CdZnS2 (space group No. 156) | SevenNet-0 (machine-learned potential) | cell volume V: 370.2 Å³ | number of formula units Z: 4 | volume per atom: 23.14 Å³
ZrTa4 (space group No. 69) | EAM (force field) | cell volume V: 377.4 Å³ | number of atoms in the cell: 20
NaMnF3 (space group No. 62) | rev-vdW-DF2 | cell volume V: 255.2 Å³ | number of atoms in the cell: 20
TiRuSi (space group No. 107) | PET-OMat-S (machine-learned potential) | cell volume V: 84.48 Å³ | number of formula units Z: 2
MgBe5N4 (space group No. 160) | HSEsol | cell volume V (hexagonal axes): 212.4 Å³ | number of atoms in the cell: 30
γ-ZrH (space group No. 131) | DFT (r2SCAN) | cell volume V (4 atoms): 52.44 Å³
Cr7Ir (space group No. 139) | PET-OMat-S (machine-learned potential) | cell volume V (Z = 2): 192.3 Å³
MgCd3Se2Te2 (space group No. 38) | DFT (r2SCAN) | cell volume V (16 atoms): 502.6 Å³
Pt2AuAg (space group No. 10) | PET-MAD-S 1.6 (machine-learned potential) | cell volume V: 64.75 Å³ | number of formula units Z: 1
In2NbO3 (space group No. 191) | DFT (r2SCAN) | cell volume V (12 atoms): 254.0 Å³
NaCaP (space group No. 129) | DFT (r2SCAN) | cell volume V: 137.7 Å³ | number of atoms in the cell: 6
CuNiO(PO4) (space group No. 15) | DFT (r2SCAN) | cell volume V: 334.7 Å³ | number of atoms in the cell: 32
CsBaPt4 (space group No. 216) | DFT-PBE | cell volume V (Z = 4): 525.6 Å³
Ba3Ni2F14 (space group No. 12) | r2SCAN+U | cell volume V: 546.8 Å³ | number of formula units Z: 2
Nb2S3 (space group No. 12) | MACE-MPA-0 (machine-learned potential) | cell volume V: 362.0 Å³ | number of formula units Z: 4 | volume per atom: 18.10 Å³
Li2HfTeO6 (space group No. 146) | r2SCAN+rVV10 | cell volume V (hexagonal axes): 314.7 Å³ | number of formula units Z: 3
GaNbO3 (space group P21/c) | DFT (r2SCAN) | cell volume V: 527.2 Å³ | number of formula units Z: 8
HfSnS4 (space group No. 12) | rev-vdW-DF2 | cell volume V: 276.1 Å³ | number of formula units Z: 2 | volume per atom: 23.01 Å³
Al4CS4 (space group No. 36) | MACE-MPA-0+D3(BJ) (machine-learned potential) | cell volume V: 695.3 Å³ | number of formula units Z: 4
LaBiS3 (space group No. 62) | r2SCAN+rVV10 | cell volume V: 505.6 Å³ | number of atoms in the cell: 20
Sc2RuAl (space group No. 225) | WC | cell volume V: 277.5 Å³ | number of formula units Z: 4
CsLa5Ni12Ge12 (space group No. 13) | DFT (r2SCAN) | cell volume V (Z = 2): 1111 Å³
ZnBeTe2 (space group No. 160) | r2SCAN+rVV10 | cell volume V (hexagonal axes): 303.2 Å³ | number of atoms in the cell: 12 | volume per atom: 25.27 Å³
TiPt4Zn2Al (space group No. 123) | DFT-PBEsol | cell volume V: 114.2 Å³ | number of formula units Z: 1